Simulation summary

formula  space group  case  functional  result
Y3Ag2Si3  Cmcm  -  r²SCAN  electrons per atom (filled shells, Y 4d) 2.2; band centre from the Fermi level (filled shells, Y 4d) -2.49 eV; electrons per atom (filled shells, Ag 4d) 9.7; band centre from the Fermi level (filled shells, Ag 4d) -5.83 eV; electrons per atom (filled shells, Si 3p) 3.2; band centre from the Fermi level (filled shells, Si 3p) -3.01 eV
Zr2SeS3  C2/m  nitrogen replacing sulfur (N_S), 4i site at (0.37, 0, 0.05), under the growth conditions most favorable for the defect  r2SCAN+rVV10 with HSE06 band edges  formation energy with Fermi level at valence band top (charge +1) 1.89 eV; formation energy with Fermi level at valence band top (charge 0) 1.75 eV; formation energy with Fermi level at valence band top (charge -1) 1.76 eV
cuprite Cu2O  Pn-3m  diffusion of interstitial calcium, charge state +2  HSE06  migration barrier (in all three dimensions) 0.06 eV
AgS2TaO7  Cmcm  -  LDA  calculated band gap 2.21 eV
BeCdGe2As4  I-4  -  HSE06  calculated band gap 1.02 eV
Ba2Cu2CrF12  P-1  -  r²SCAN  formation energy -3.01 eV/atom
Mn3Cr3O8  C2/m  -  HSE06  calculated least direct gap 2.66 eV
Y3Ag2Sn4  C2/m  -  r²SCAN  interband ε2 (0.5 eV) 34; interband ε2 (0.75 eV) 30; interband ε2 (1 eV) 21; interband ε2 (1.25 eV) 20; interband ε2 (1.5 eV) 22; interband ε2 (2 eV) 21
CrSiO2  P2/c  -  r2SCAN+U  volume 10.7 Å³/atom
Ga4As3P  P-43m  -  HSE06+SOC  undoped Seebeck coefficient with scattering by density of states (900 K) -853 μV/K
hexagonal CaAl2O4  -  electrons in the conduction band  HSE06+SOC  highest power factor over relaxation time (300 K) 2.8 ×10¹⁰ W/(m K² s); highest power factor over relaxation time (600 K) 7.6 ×10¹⁰ W/(m K² s); highest power factor over relaxation time (900 K) 14 ×10¹⁰ W/(m K² s)
BiCu3S4  Pmn21  -  r²SCAN  vibrational free energy (50 K) 31 meV/atom; vibrational free energy (100 K) 26 meV/atom; vibrational free energy (200 K) 5 meV/atom; vibrational free energy (298 K) -26 meV/atom; vibrational free energy (600 K) -166 meV/atom; vibrational free energy (1000 K) -410 meV/atom